Computed values

Formula; Functional; Remark; Result
NbC (100)–monolayer α-In₂Se₃ (octahedral In down) interface; r2SCAN+rVV10; the sheet didn't stay whole; "unrelaxed work of separation W_sep 0.968 J/m2; interfacial spacing 2.856 Å; contact work function 3.682 eV; vacuum level shift on adding the 2D layer 0.153 eV"
AuIn₂ (111)–monolayer phosphorene interface; r2SCAN+rVV10; -; "unrelaxed work of separation W_sep 0.589 J/m2; interfacial spacing 2.731 Å; contact work function 4.234 eV; vacuum level shift on adding the 2D layer 0.187 eV"
VS₂–monolayer SnSe₂ interface; r2SCAN+rVV10; -; "unrelaxed work of separation W_sep 0.269 J/m2; interfacial spacing 3.295 Å; contact work function 5.668 eV; vacuum level shift on adding the 2D layer -0.165 eV"
Ni (111)–monolayer WSSe (Se side down) interface; r2SCAN+rVV10; -; "unrelaxed work of separation W_sep 1.022 J/m2; interfacial spacing 2.374 Å; contact work function 4.992 eV; vacuum level shift on adding the 2D layer -0.108 eV"
monolayer InSe on Td-MoTe2; r2SCAN+rVV10; -; "unrelaxed work of separation W_sep 0.226 J/m2; interfacial spacing 3.459 Å; contact work function 4.815 eV; vacuum level shift on adding the 2D layer 0.040 eV"
PtTe–monolayer Bi₂Te₃ interface; r2SCAN+rVV10; -; "unrelaxed work of separation W_sep 0.306 J/m2; interfacial spacing 3.47 Å; contact work function 4.69 eV; vacuum level shift on adding the 2D layer 0.0321 eV"
Pt (110)–monolayer MoTe₂ interface; r2SCAN+rVV10; -; "unrelaxed work of separation W_sep 1.749 J/m2; interfacial spacing 2.333 Å; contact work function 5.407 eV; vacuum level shift on adding the 2D layer -0.966 eV"
Ta (111)–monolayer WS₂ interface; r2SCAN+rVV10; -; "unrelaxed work of separation W_sep 1.72 J/m2; interfacial spacing 1.97 Å; contact work function 3.89 eV; vacuum level shift on adding the 2D layer 0.524 eV"
Ag (100)–monolayer WSi₂N₄ interface; r2SCAN+rVV10; -; "unrelaxed work of separation W_sep 0.430 J/m2; interfacial spacing 3.10 Å; contact work function 4.290 eV; vacuum level shift on adding the 2D layer -0.786 eV"
monolayer WS2 on TiS2; r2SCAN+rVV10; -; "unrelaxed work of separation W_sep 0.281 J/m2; interfacial spacing 3.322 Å; contact work function 5.951 eV; vacuum level shift on adding the 2D layer -0.219 eV"
Au (100)–monolayer HfS₂ interface; r2SCAN+rVV10; -; "unrelaxed work of separation W_sep 0.631 J/m2; interfacial spacing 2.632 Å; contact work function 5.170 eV; vacuum level shift on adding the 2D layer -0.037 eV"
Ag (100)–monolayer WS₂ interface; r2SCAN+rVV10; -; "unrelaxed work of separation W_sep 0.677 J/m2; interfacial spacing 2.678 Å; contact work function 4.353 eV"
monolayer HfSe2 on Ti(11-20); r2SCAN+rVV10; the sheet didn't stay whole; "unrelaxed work of separation W_sep 2.71 J/m2; interfacial spacing 1.71 Å; contact work function 3.25 eV; vacuum level shift on adding the 2D layer 1.55 eV"
Pb (111)–monolayer WSSe (S side down) interface; r2SCAN+rVV10; -; "unrelaxed work of separation W_sep 0.410 J/m2; interfacial spacing 3.30 Å; contact work function 3.86 eV; vacuum level shift on adding the 2D layer -0.182 eV"
Ir (100)–monolayer MoS₂ interface; r2SCAN+rVV10; -; "unrelaxed work of separation W_sep 1.872 J/m2; interfacial spacing 2.225 Å; contact work function 5.757 eV; vacuum level shift on adding the 2D layer -0.760 eV"
TaN (110)–monolayer WSe₂ interface; r2SCAN+rVV10; -; "unrelaxed work of separation W_sep 1.22 J/m2; interfacial spacing 2.61 Å; contact work function 4.38 eV; vacuum level shift on adding the 2D layer -0.363 eV"